DFT results

Ti₄Pt₄Pb₃Si (space group Amm2, #38)
functional: PET-OMAD-S (machine-learned potential)
volume of the conventional unit cell: 466.2 Å³
number of formula units Z: 2

CsRbF2 (space group P4/mmm)
functional: DFT (PBE)
unit cell volume: 105.4 Å³
number of formula units Z: 1
volume per atom: 26.35 Å³

NpAl₄ (space group Imma, #74)
functional: r2SCAN meta-GGA
remark: not the ground state
volume of the unit cell: 378.7 Å³
number of formula units Z: 4

CoCuAl₂ (space group Cmme, #67)
functional: MACE-MPA-0 (machine-learned potential)
volume of the unit cell (Z = 4): 197.9 Å³
volume per atom: 12.37 Å³

LiMgLa₂Ir₂Si₄ (space group C222, #21)
functional: r2SCAN meta-GGA
cell volume: 365.1 Å³
number of atoms in the cell: 20

rock salt CrN (space group Fm3̄m, #225)
functional: B3LYP
conventional cell volume (8 atoms): 73.20 Å³

AcAsO₄ (space group I4₁/a, #88)
functional: r2SCAN meta-GGA
unit cell volume (24 atoms): 343.9 Å³

Be₄Si₁₁H₂₁ (space group P1̄, #2)
functional: r2SCAN meta-GGA
unit cell volume (Z = 2): 1110 Å³

AlB₂N₃ (space group P6₃/mmc, #194)
functional: SevenNet-l3i5+D3(BJ) (machine-learned potential)
cell volume (12 atoms): 136.2 Å³

BaPdWO₆ (space group P312, #149)
functional: r2SCAN meta-GGA
conventional cell volume (9 atoms): 136.8 Å³

Li12C2O5 (space group Pmmm)
functional: r2SCAN meta-GGA
cell volume V: 167.2 Å³
number of formula units Z: 1
volume per atom: 8.800 Å³

Nb₆NiAu (space group Pm3̄, #200)
functional: r2SCAN meta-GGA
unit-cell volume: 136.4 Å³
number of formula units Z: 1